Computed values

Formula  Space group  Case  Theory  Remark  Result
HfSi  Cmcm  -  PBEsol  -  density of states within about 0.2 eV of the Fermi energy 0.254 states/eV per atom; Fermi velocity averaged over the Fermi surface 5.408 10⁵ m/s; Drude plasma energy ħω_p averaged over directions 3.860 eV; orientation-averaged ρλ product 22.41 10⁻¹⁶ Ω m²
TiRhPdGa  F-43m  on the lattice of MnRhPdGa  PBEsol  -  density of states within about 0.2 eV of the Fermi energy 0.856 states/eV per atom; Fermi velocity averaged over the Fermi surface 2.694 10⁵ m/s; stiffness matrix element C11 193.8 GPa; stiffness matrix element C12 255.7 GPa; stiffness matrix element C44 92.57 GPa
Os2B3  P63/mmc  -  mBEEF  -  density of states within about 0.2 eV of the Fermi energy 0.182 states/eV per atom
MoGe  P2₁3  -  PBEsol+SOC  -  density of states within about 0.2 eV of the Fermi energy 0.725 states/eV per atom
Hf₂VTe₆  C2/m  -  MGGAC  -  density of states within about 0.2 eV of the Fermi energy 0.255 states/eV per atom; spin polarization near the Fermi level 36.97 %; maximum atom-resolved spin moment 1.824 μB
PtAu4  Immm  -  PBEsol  -  density of states within about 0.2 eV of the Fermi energy 0.388 states/eV per atom
La₂YO₃  P3̄m1  under biaxial strain of +1.2% in the (0001) plane  WC  -  density of states within about 0.2 eV of the Fermi energy 0.463 states/eV per atom
Ni₃PdIn₄  Im3̄m  -  HSE06  doubtful  density of states within about 0.2 eV of the Fermi energy 0.341 states/eV per atom
CoAuBi₃  P2₁/m  under biaxial strain of +2% in the (001) plane  HSE06  -  density of states within about 0.2 eV of the Fermi energy 0.368 states/eV per atom; total energy per atom referenced to zero strain 5.053 meV per atom; average in-plane stress (σ_xx + σ_yy)/2 (tensile > 0) 1.604 GPa
Ti3CN2  P-3m1  -  HSE06  -  density of states within about 0.2 eV of the Fermi energy 0.314 states/eV per atom
Ta₃MoSi₂  Fmm2  -  r2SCAN  -  density of states within about 0.2 eV of the Fermi energy 0.727 states/eV per atom
IrRu₂  Immm  -  r2SCAN-L  -  density of states within about 0.2 eV of the Fermi energy 1.001 states/eV per atom; Fermi velocity averaged over the Fermi surface 5.530 10⁵ m/s